First-principles data

## alpha-VSr2O4 (No. 139)
phonons alone in PBEsol, with the spins held in order, at 300 K results
resistivity due to electron-phonon scattering at 300 K: 39.78 micro-ohm cm

## Co3CuN (Pm-3m)
phonons alone in PBEsol, with the spins held in order, at 300 K results
resistivity due to electron-phonon scattering at 300 K: 46.90 micro-ohm cm
electronic mean free path ℓ (300 K, phonon scattering only): 5.0 nm

## Au2Ba (No. 191), spin-orbit: if heavy
the Boltzmann equation for a metal (on r2SCAN's electron-phonon coupling, with PBEsol's spin-orbit correction) results
resistivity due to electron-phonon scattering at 300 K: 20.10 micro-ohm cm
electrical resistivity due to phonon scattering at 300 K in the direction of highest conductivity (r²SCAN plus any spin-orbit coupling correction): 16.73 micro-ohm cm
resistivity along the most resistive direction divided by that along the least resistive (r²SCAN, any spin-orbit correction included): 2.01
electron mean free path λ at 300 K (r2SCAN, with any SOC correction): 12.4 nm
Drude relaxation time at 300 K (r2SCAN, with any spin-orbit correction): 14.4 fs
electrical resistivity of a square nanowire 8 nm wide at 300 K (r2SCAN, with any SOC correction): 34.1 micro-ohm cm

## InRh2Sc (No. 123), spin-orbit: if heavy
phonons alone in r2SCAN, at 300 K results
resistivity due to electron-phonon scattering at 300 K: 10.74 micro-ohm cm
electron mean free path λ at 300 K (r2SCAN, with any SOC correction): 48.6 nm